DFT results

According to HSE06+D3, monoclinic GaTe has a cell volume (24 atoms) of 684.2 Å³ and a volume per atom of 28.51 Å³.

At the MACE-MPA-0 (machine-learned potential) level, Mn₃Fe₃O₈ (space group No. 166) (remark: not the ground state) shows a volume of the unit cell (hexagonal axes) of 498.6 Å³ and a number of formula units Z of 3.

At the r2SCAN+rVV10 level, RhAl₁₅Bi₈As₈ (space group No. 5) shows a unit cell volume (Z = 2) of 1699 Å³.

At the r2SCAN level, Mg3TaO5 (space group P1) shows a volume of the conventional unit cell (Z = 6) of 557.8 Å³.

At the r2SCAN level, CsBrF2 (space group P4/mmm) shows a cell volume V of 106.4 Å³ and a number of atoms in the cell of 4.

According to r2SCAN, TiRuO₄ (space group No. 65) has a volume of the unit cell of 126.6 Å³ and a number of formula units Z of 2.

According to r2SCAN, V10Os (space group C2/m) has a unit cell volume (Z = 2) of 291.4 Å³.

At the r2SCAN-L level, IrPtO₄ (space group No. 65) shows a unit cell volume of 132.7 Å³ and a number of formula units Z of 2.

According to r2SCAN+rVV10, MgCd₅As₄ (space group No. 73) has a unit cell volume (160 atoms) of 4016 Å³.

According to PET-OMat-S (machine-learned potential), NaTl-type LiCd has a volume of the conventional unit cell (16 atoms) of 307.5 Å³ and a volume per atom of 19.22 Å³.

At the r2SCAN level, Pb₁₀S₉Se (space group No. 12) shows a unit-cell volume of 1077 Å³ and a number of formula units Z of 2.

At the MACE-MPA-0 (machine-learned potential) level, Cd₃HgTe₄ (space group No. 215) shows a volume of the conventional unit cell of 294.9 Å³, a number of atoms in the cell of 8 and a volume per atom of 36.86 Å³.

According to MACE-MPA-0 (machine-learned potential), Mg₃ZnSi₄N₈ (space group No. 1) has a unit cell volume (16 atoms) of 172.9 Å³ and a volume per atom of 10.81 Å³.

According to SevenNet-0 (machine-learned potential), LuCuO₂ (space group No. 166) has a unit-cell volume (hexagonal axes) of 174.7 Å³ and a number of formula units Z of 3.

According to r2SCAN, GaAsP₂O₈ (space group No. 15) has a cell volume V of 572.6 Å³, a number of atoms in the cell of 48 and a volume per atom of 11.93 Å³.

According to r2SCAN, SmRhIn₅ (space group No. 123) has a unit-cell volume (7 atoms) of 162.2 Å³.